With r2SCAN meta-GGA, we obtain for NaCrSeS [R3m] (at 600 K) a κ-weighted median phonon group velocity for transport along the least conductive direction of 1.7 km s⁻¹ and a median τ of heat-carrying phonons along the direction of lowest κ of 5.2 ps.
With r2SCAN+rVV10, we obtain for ordered Ba$_{0.5}$Sr$_{0.5}$As$_{2}$ [No. 6] (at 600 K) a median v$_{g}$ (heat carriers, highest-κ direction) of 1.6 km s⁻¹ and a median lifetime of heat-carrying phonons along the direction of highest thermal conductivity of 2.9 ps.
With r2SCAN+U, we obtain for chromium antimonate [No. 65] (at 600 K) a κ-weighted median phonon group velocity for transport along the least conductive direction of 2.8 km s⁻¹ and a median τ of heat-carrying phonons along the direction of lowest κ of 8.7 ps.
With r2SCAN meta-GGA, we obtain for post-perovskite MgGeO3 [Cmcm] (at 300 K) a median v$_{g}$ (heat carriers, highest-κ direction) of 4.3 km s⁻¹ and a median lifetime of heat-carrying phonons along the direction of highest thermal conductivity of 0.92 ps.